Computed values

formula, space group, case, functional, remark, result
monoclinic RbMgMnCl6, C2, -, r2SCAN+U+rVV10, -, m_e* along b 6.1 m₀; conduction-band effective mass at 2° from [101] 8.6 m₀; conduction-band effective mass at 4° from [10−1] 34 m₀
monoclinic ordered LiAlSe0.5S1.5, C2, -, r2SCAN, -, electron DOS mass m_de 0.43 m₀; conduction-band effective DOS at room temperature 7e+18 cm⁻³; splitting between the lowest and second-lowest conduction bands 0.68 eV; effective mass (holes) 2.0 m₀; hole DOS effective mass 5.4 m₀; hole effective density of states (Nv) at room temperature 3.1e+20 cm⁻³
monoclinic Ce8TaS17, C2/m, -, r2SCAN, -, minimum Ta–S interatomic distance 2.39 Å; minimum Ce–S interatomic distance 2.77 Å
orthorhombic PbMnPa2O8, Cmmm, -, r2SCAN, -, E_hull 208 meV per atom; cohesive energy per atom 6.24 eV atom⁻¹; crystallographic density D_x 8.05 g/cc; energy of formation including the spin-orbit interaction -2.774 eV atom⁻¹
Y2HfIr4Ga3, P-4m2, 193Ir Mössbauer spectrum, r2SCAN, -, average isomer shift relative to Ir metal 0.81 mm/s
cubic CuBC4N4, P-43m, -0.8% biaxial strain in the (001) plane, r2SCAN, -, static k value 3
Sc8AsSe3S4, R-3m, -, r2SCAN, "metallic, and in good metals electrons carry most of the heat", "Pugh's ratio B/G 1.72; longitudinal wave speed c_L 6.24 km/s; sound velocity v_T (shear mode) 3.57 km/s; average sound speed v_avg 3.97 km/s; Debye characteristic temperature 442 K; κ_ph,min 1.0 W/m·K"
monoclinic HfO2, P21/c, In on Hf's site, r2SCAN with HSE06 band edges, further charges may be stable, "zero-phonon line (ZPL) for electron capture at q = 0 4.83 eV; reorganisation energy λ for electron capture by a centre of charge 0 1.14 eV; mean phonon energy of the q → q − 1 electron-capture transition with q = 0 49 meV; lower bound on the Huang–Rhys factor S for electron capture in charge state 0 23.5; classical nonradiative multiphonon (NMP) barrier for electron capture in charge state 0 2.97 eV; free-to-bound emission peak (radiative electron capture, initial q = 0) 3.69 eV"